Calculated properties

K2ReF8 (space group Pnma, #62) by r2SCAN → avg. Bader vol. (K) 18.9 Å^3, avg. Bader vol. (Re) 8.4 Å^3, avg. Bader vol. (F) 13.7 Å^3
Ag4Hg3Sn2Se9 (space group P1) by r2SCAN → electronic contribution to the dielectric constant from r2SCAN 9.53
C24H30N2O6 (space group P1, #1) by r²SCAN+rVV10 shifted to the HSE06 gap → index of refraction at 49° to the a-axis for a wavelength of 589 nm 1.64, refractive index at 589 nm nearly normal to the ab plane 1.76, real part of the refractive index at 589 nm with the electric field 38° off the b axis 1.82
LiMgCuSn (space group F-43m, #216), with the lattice vectors of LiMgPtSn by PBEsol → density of states within about 0.2 eV of the Fermi energy 0.180 states/eV per atom, avg. Fermi velocity vF 8.240 10⁵ m/s, orientationally averaged unscreened plasma frequency 4.480 eV, directionally averaged resistivity–mean free path product 21.85 10⁻¹⁶ Ω m²
Ca4MgTe5 (space group R-3m, #166) by PET-OMAD-S (machine-learned potential) → B0 40 GPa
YGaI2Cl2 (space group P-1, #2) by r2SCAN → hole conductivity effective mass (directional harmonic mean) 0.785 m₀
Ca2BeSiF2 (space group P6_3/mmc, #194) by r2SCAN → electronic contribution to the dielectric constant 6.58, lowest optical phonon frequency at Γ 86 cm^-1, max. Gamma-point phonon frequency (incl. LO/TO splitting) 598 cm^-1, lowest IR-active phonon frequency 227 cm^-1, static birefringence 0.39
RbPbIO6(0001) (space group P6_322, #182), terminated by half a layer of Rb, with 3 O beneath by r2SCAN → isotropic surface stress f (tensile positive) -0.2 N/m
CsCr(SO4)2 (space group P-3, #147) by HSE06 → calculated smallest valence-to-conduction band separation at the same k-point 5.01 eV
Cu3Nb2S8 (space group P-3m1), on the lattice of Pd3Nb2S8 by LDA → density of states within about 0.4 eV of the Fermi energy 0.562 states/eV per atom, largest local magnetic moment (spin contribution) 0.000 μ_B
Mg3MnSe4 (space group Pmn2_1, #31) by r²SCAN+rVV10 → density of states effective mass for electrons 0.27 m₀, CB effective density of states at room temperature 3.5e+18 cm^-3, separation between the lowest conduction band and the next one of the same spin 0.23 eV, mh 2.9 m₀, effective hole mass for density of states calculations 3.6 m₀, VB effective density of states at room temperature 1.7e+20 cm^-3
Mn2Zr2CSn2 (space group I4/mmm, #139) by PBEsol+DMFT → calculated E_gap 0.00 eV